Calculations on zircon-type GdVO4 (110) deposited on monoclinic La2Si2O7 (001) with r²SCAN+rVV10 yield a work of separation of 0.88 J/m², a shortest distance across of 2.20 Å and an interface dipole of 0.21 eV.
With r²SCAN+rVV10, we obtain for P4/nmm BiOF(001) on Fm-3m PbSe(100) a work of separation of 0.45 J/m², a shortest distance across of 2.56 Å and an interface dipole of -0.26 eV.
With r²SCAN+rVV10, we obtain for tetragonal GeO2 (100) deposited on rhombohedral GaF3 (11-20) a work of separation of 1.77 J/m², a shortest distance across of 1.90 Å and an interface dipole of -0.61 eV.
With r²SCAN+rVV10, we obtain for orthorhombic LaScO3 (001) deposited on tetragonal SnO2 (100), lattice match 2 a work of separation of 2.47 J/m², a shortest distance across of 2.03 Å and an interface dipole of -2.61 eV.
With r²SCAN+rVV10, we obtain for CsCl-type PrHg (110) deposited on tetragonal MoSi2 (001) a work of separation of 2.75 J/m², a shortest distance across of 2.79 Å and a contact potential of -1.24 eV.
Calculations on cubic BN (110) deposited on orthorhombic MgB7 (011) with r²SCAN+rVV10 yield a work of separation of 1.64 J/m², a shortest distance across of 1.60 Å and an interface dipole of 0.34 eV.
Calculations on trigonal SnS2 (0001) deposited on hexagonal InN (0001)A with r²SCAN+rVV10 yield a work of separation of 1.06 J/m² and a shortest distance across of 1.57 Å.
Calculations on monoclinic Pb2O3 (100) deposited on α-SrTa2O6 (100) with r²SCAN+rVV10 yield a work of separation of 0.83 J/m², a shortest distance across of 2.44 Å and an interface dipole of 0.19 eV.
With r²SCAN+rVV10, we obtain for antifluorite Na2Te (110) deposited on cubic InP (110) a work of separation of 0.493 J/m², a shortest distance across of 2.80 Å and an interface dipole of -1.12 eV.
With r²SCAN+rVV10, we obtain for P-3m1 MgI2(0001) on Cmcm KCuO2(010), fit 2 a work of separation of 0.131 J/m², a shortest distance across of 3.44 Å and an interface dipole of 0.225 eV.
Calculations on hcp Er (0001) deposited on hexagonal WS2 (0001) with r²SCAN+rVV10 (remark: this method failed a lab check: work of separation) yield a work of separation of 1.51 J/m².
Calculations on rutile RuO2 (100) deposited on tetragonal WO3 (001) with r²SCAN+rVV10 (remark: this method failed a lab check: work of separation) yield a work of separation of 0.648 J/m².
Calculations on P42/mnm MoO2(001) on P21/c LaVO4(001) with r²SCAN+rVV10 (remark: this method failed a lab check: work of separation) yield a work of separation of 1.18 J/m².
Calculations on Fm-3m SrCl2(110) on Fd-3m Ge(110) with r²SCAN+rVV10 yield a work of separation of 0.433 J/m², a shortest distance across of 2.38 Å and an interface dipole of -0.961 eV.
Calculations on zinc-blende ZnTe (110) deposited on orthorhombic antiperovskite Sr3SiO (100) with r²SCAN+rVV10 yield a work of separation of 1.26 J/m², a shortest distance across of 2.23 Å and an interface dipole of 2.20 eV.
With r²SCAN+rVV10, we obtain for tetragonal CuAlS2 (101) deposited on cubic AlP (110) a work of separation of 0.71 J/m², a shortest distance across of 2.16 Å and an interface dipole of 0.27 eV.